First-principles data

When Pb7Bi4Se13 (C2/m, monoclinic) is calculated with HSE06 with spin-orbit coupling, the computed band gap is 0.33 eV. Measurements on it find a band gap of 0.29 eV (monoclinic).
When Pd4Au3Bi (I4/mmm) is calculated with HSE06 hybrid DFT, the computed band gap is 0.00 eV.
When Sr2H2Po (I4/mmm) is calculated with HSE06 hybrid DFT, the computed band gap is 1.90 eV.
When ZrTi (Amm2, orthorhombic) is calculated with r2SCAN meta-GGA, the computed band gap is 0.00 eV.
We ran HSE06 hybrid DFT on PdCu2Au2 (Cmc21, orthorhombic) and found that its computed band gap is 0.00 eV.
When Al2Si2O7 (C2/c, monoclinic) is calculated with HSE06 hybrid DFT, the computed band gap is 7.19 eV.
When C6H8IN3O2 (P-1, triclinic) is calculated with r2SCAN+rVV10, the computed band gap is 2.50 eV.
When stannite Cu2CdSnTe4 is calculated with HSE06 hybrid DFT, the computed band gap is 0.69 eV.
We ran r2SCAN+SOC on Cd2LuPt (Cmcm, orthorhombic) (on the lattice of Cd2LaPt) and found that its computed band gap is 0.00 eV.
When Zr2TaNb5O12 (P1) is calculated with HSE06 hybrid DFT, the computed band gap is 1.91 eV.
When Tl2La2PaS6 (C2/m, monoclinic) is calculated with HSE06 hybrid DFT, the computed band gap is 2.12 eV.
We ran HSE06 hybrid DFT on MgCdBr4 (R-3m, rhombohedral) and found that its computed band gap is 4.51 eV.
When Cs10TaAsS8Cl4 (Imm2, orthorhombic) is calculated with HSEsol, the computed band gap is 3.56 eV.
When Pt3Cu (I4/mmm) is calculated with HSE06 hybrid DFT, the computed band gap is 0.00 eV.
We ran r2SCAN+U on hexagonal FeInO3 (P63/mmc) and found that its computed band gap is 2.03 eV.
When Be2Si2AsP3 (C2) is calculated with GW (G0W0 from r2SCAN), the computed band gap is 1.94 eV.
We ran HISS on Ba2NiCu (11-20) (R3m, rhombohedral) (8.6 Å film) and found that its computed band gap is 0.00 eV.
We ran HSE06 hybrid DFT on Na2In2S3 (C2/m, monoclinic) and found that its computed band gap is 2.31 eV.
When Lu2HfN3 (P-3m1) is calculated with r2SCAN meta-GGA, the computed band gap is 0.00 eV.
When Cu2GaBSe4 (I-4, tetragonal) is calculated with HSE06 hybrid DFT, the computed band gap is 2.11 eV.
When ScTiAu2 (P4/mmm, tetragonal) is calculated with DFT-LDA, the computed band gap is 0.00 eV.
We ran r2SCANh on Sr4CaS5 (I4/mmm, tetragonal) and found that its computed band gap is 3.48 eV.
When HfZr2S3Se3 (R3, rhombohedral) is calculated with DFT-LDA, the computed band gap is 0.52 eV.
We ran MVS on Sn3Ge5 (P-4m2, tetragonal) (+1.5% biaxial strain in the (110) plane, other dimensions held) and found that its computed band gap is 0.49 eV.